Simulation summary

Compound  Symmetry  Case  Method  Remark  Result
Cs5PdO2Se  P4/mmm, no. 123  -  HSE  -  theoretical Eg 0.00 eV
Y2ZrC2  P-3m1, no. 164  (0001) surface plane  r2SCAN+rVV10  -  surface energy γ 0.99 J/m²
Sr2Bi2Se5  P-3m1  -  r2SCAN+rVV10  -  E_f -1.27 eV/atom
TiPt9Al2  P4/mmm, no. 123  -  r²SCAN  -  reflectivity (450 nm) 63 %; reflectivity (550 nm) 63 %; reflectivity (633 nm) 61 %; reflectivity (650 nm) 60 %
rubidium fluorosilicate  Fm-3m, no. 225  (331) surface plane, terminated by 2 F over Rb, from the bulk band edges  r²SCAN  -  surface ionisation energy 8.70 eV
FeRuTe4  P2/m, no. 10  -  HSE  -  ε∞ 14.9; optical refractive index 3.86; birefringence magnitude 0.583; electronic zero-frequency reflectivity R(0) 0.346; electronic polarizability volume 26.2 Å³ per formula unit
Sm3AgSiS7  P63, no. 173  at 600 K  r²SCAN  -  cutoff frequency for 50% of the phonon heat transport 45 cm-1; cutoff frequency for 90% of the phonon heat transport 95 cm-1
Li2S(110) (Fm-3m) on BaSrTi2O6(110) (I4mm) [perovskite (100)], lattice match 2  -  -  r2SCAN+rVV10  -  work of separation 1.16 J/m²; minimum atom–atom distance between film and substrate 2.08 Å; dipole potential step across the interface 0.307 eV
P-4m2 Ga2AsP(100) [zincblende (110)] on I-42d ZnSiAs2(110)  -  -  r2SCAN+rVV10 with HSE06 band edges  not checked against measurements  barrier height for holes going from the film to the substrate -0.04 eV; barrier height for electrons going from the substrate to the film 0.03 eV
Cu4(NH3)(CN2)2  P63mc, no. 186  -  r²SCAN  -  shear modulus μ 16.2 GPa; tensile modulus 43.3 GPa; Poisson's ratio ν 0.34; density ρ 3.90 g/cm3; inverse volume compressibility 44.0 GPa; elastic anisotropy (universal index) 0.64
Li2MgPuO4  I-4m2, no. 119  -  r²SCAN  -  atomic volume 10.9 Å^3/atom
AuSc3O6  P-1, no. 2  (110) surface plane  r²SCAN  -  surface ionisation energy 6.68 eV